- Sc2GaP in Cmcm: MACE-MPA-0 (machine-learned potential) conventional cell volume 314.3 Å³, number of formula units Z 4
- LiTlS2 in I-42d: r2SCAN+rVV10 conventional cell volume (Z = 4) 373.0 Å³